Simulation summary

With r2SCAN+rVV10, we obtain for CoSe2 in P-3m1 a density of 6.77 g/cm3, an energy above the convex hull of competing phases of 55 meV per atom, a cohesive energy of the solid of 3.77 eV per atom and a DOS at the Fermi level of 0.55 per eV per atom. When CoSe2 (Pa-3) is measured, the density is 7.1618 g/cm³ (300 K).
Calculations on Ba3RhAs3 in P21/m (no spin) with r²SCAN yield a density of 5.53 g/cm3, a cohesive energy of the solid of 3.87 eV per atom and a DOS at the Fermi level of 0.616 per eV per atom.
Calculations on hexagonal Au₆TlRb₃Se₅ in P6̄2c with r2SCAN+rVV10 yield a density of 7.72 g/cm3, an energy above the convex hull of competing phases of 38 meV per atom and a cohesive energy of the solid of 3.29 eV per atom.
With r2SCAN+rVV10, we obtain for orthorhombic PtK₂Se₂ in Immm a density of 5.43 g/cm3, an energy above the convex hull of competing phases of -98 meV per atom and a cohesive energy of the solid of 3.74 eV per atom.
Calculations on defect chalcopyrite In₂ZnTe₄ with r2SCAN+rVV10 yield a density of 5.72 g/cm3, an energy above the convex hull of competing phases of -17 meV per atom and a cohesive energy of the solid of 2.90 eV per atom. Experiment gives it a density of 5.83 g/cm³ (defect chalcopyrite).
Calculations on cubic SnSc₃B in Pm3̄m with r²SCAN yield a density of 4.37 g/cm3, an energy above the convex hull of competing phases of -12 meV per atom, a cohesive energy of the solid of 4.98 eV per atom and a DOS at the Fermi level of 0.24 per eV per atom.
With r²SCAN, we obtain for rhombohedral ScV₂MoC₃H in R3m a density of 5.85 g/cm3, an energy above the convex hull of competing phases of 114 meV per atom, a cohesive energy of the solid of 5.99 eV per atom and a DOS at the Fermi level of 0.55 per eV per atom.
Calculations on trigonal CuNi₂ in P3̄m1 with r²SCAN yield a density of 9.29 g/cm3.
With r2SCAN+rVV10, we obtain for amorphous Bi63Zr20Ta17 oxide (remark: a learned potential made the glass) a density of 8.085 g/cm3, a modulus of elasticity of 68.821 GPa, a mean cation coordination number of 5.652, a mean bond distance of 2.207 Å and a formation energy per atom of -2.207 eV per atom.
Calculations on orthorhombic Ti₃O in Cmmm (spin polarisation off) with r²SCAN yield a density of 4.96 g/cm3, a cohesive energy of the solid of 5.75 eV per atom and a DOS at the Fermi level of 0.509 per eV per atom.
Calculations on trigonal Pa₃CsO₂N₄ in P3̄m1 with r2SCAN+rVV10 yield a density of 9.47 g/cm3 and a cohesive energy of the solid of 6.98 eV per atom.
With r²SCAN, we obtain for tetragonal Zn₆K₂O₇ in P4₂/mnm a density of 4.98 g/cm3.
Calculations on monoclinic K₂Sb₃S₆ in C2/m with r2SCAN+rVV10 yield a density of 3.55 g/cm3, an energy above the convex hull of competing phases of 93 meV per atom, a cohesive energy of the solid of 3.23 eV per atom and a DOS at the Fermi level of 0.69 per eV per atom.
With r²SCAN, we obtain for triclinic HfPbRb₂Se₄ in P1̄ (P1̄-ordered) a density of 5.969 g/cm3, an average nearest-neighbour interatomic distance of 2.887 Å, a unit-cell edge length a of 8.622 Å, a b of 9.280 Å and a cell length c of 10.98 Å.
With r²SCAN, we obtain for cubic Ni₄MgDyH₆ in F4̄3m a density of 6.89 g/cm3, an energy above the convex hull of competing phases of 85 meV per atom and a DOS at the Fermi level of 0.09 per eV per atom.
Calculations on amorphous In83Si10W7 oxide with r2SCAN+rVV10 (remark: a learned potential made the glass) yield a density of 6.50 g/cm3.
Calculations on Li3YMn2Zr2N6 in Pc with r²SCAN yield a density of 5.16 g/cm3, an energy above the convex hull of competing phases of 112 meV per atom and a cohesive energy of the solid of 5.13 eV per atom.
With r²SCAN, we obtain for monoclinic LaCaC in C2/m a density of 3.36 g/cm3.
With PBEsol, we obtain for rhombohedral ZnAsP in R3m a density of 5.538 g/cm3, an average nearest-neighbour interatomic distance of 2.502 Å, a unit-cell edge length a of 3.437 Å, a cell length c of 15.06 Å and a mean separation ⟨d⟩ between zinc and its 12 closest neighbors of 3.047 Å.
Calculations on Zr₀.₅₁Al₀.₃Y₀.₁₉O₁.₇₅₅ glass with r2SCAN+rVV10 (remark: a learned potential made the glass) yield a density of 4.86 g/cm3.
With r²SCAN, we obtain for tetragonal Al₈Ga₄PtPdY₂ in I4/mmm a density of 5.585 g/cm3, an average nearest-neighbour interatomic distance of 2.577 Å, a unit-cell edge length a of 5.898 Å, a cell length c of 16.65 Å, a mean separation ⟨d⟩ between palladium and its 8 closest neighbors of 2.527 Å and a mean separation ⟨d⟩ between platinum and its 8 closest neighbors of 2.529 Å.
With HSE06, we obtain for Tc2As3 in P-1 a density of 8.71 g/cm3 and an energy above the convex hull of competing phases of -7 meV per atom.
Calculations on monoclinic CoMoC₂O₄N₂H₈ in P2₁/c with r2SCAN+rVV10 yield a density of 2.82 g/cm3, an energy above the convex hull of competing phases of 78 meV per atom and a cohesive energy of the solid of 4.46 eV per atom.
With r²SCAN, we obtain for tetragonal Sc₂Sr₂Ge₂O in I4/mmm a density of 4.48 g/cm3, an energy above the convex hull of competing phases of -78 meV per atom, a cohesive energy of the solid of 4.77 eV per atom and a DOS at the Fermi level of 0.05 per eV per atom.
With PBEsol, we obtain for tetragonal AlLiSe₂ in I4̄2d a density of 3.473 g/cm3, an average nearest-neighbour interatomic distance of 2.432 Å, a unit-cell edge length a of 5.855 Å, a cell length c of 10.70 Å and an average distance from the Li site to its 4 nearest neighbors of 2.536 Å.
Calculations on antiperovskite Co₃MgC with r²SCAN yield a density of 6.62 g/cm3, a cohesive energy of the solid of 4.63 eV per atom and a DOS at the Fermi level of 0.38 per eV per atom.
With r²SCAN, we obtain for Sc3GeTe2 in Fddd a density of 5.32 g/cm3, an energy above the convex hull of competing phases of -8 meV per atom, a cohesive energy of the solid of 4.68 eV per atom and a DOS at the Fermi level of 0.43 per eV per atom.
With r2SCAN+rVV10, we obtain for YMoSbO7 in P21/m a density of 4.34 g/cm3, an energy above the convex hull of competing phases of 54 meV per atom and a cohesive energy of the solid of 5.71 eV per atom.
With r²SCAN, we obtain for monoclinic Na₂PbC₄O₈ in C2/c a density of 3.84 g/cm3, an energy above the convex hull of competing phases of 46 meV per atom and a cohesive energy of the solid of 5.36 eV per atom.
Calculations on HgGaTe2I in Cm with r2SCAN+rVV10 yield a density of 6.29 g/cm3, an energy above the convex hull of competing phases of 14 meV per atom and a cohesive energy of the solid of 2.40 eV per atom.
With r2SCAN+rVV10, we obtain for monoclinic MoWZrO₇ in C2/m a density of 5.08 g/cm3, an energy above the convex hull of competing phases of 287 meV per atom and a cohesive energy of the solid of 6.47 eV per atom.
Calculations on Zn3MoN4 in Pmn21 with r²SCAN yield a density of 5.97 g/cm3, an energy above the convex hull of competing phases of -128 meV per atom and a cohesive energy of the solid of 4.01 eV per atom.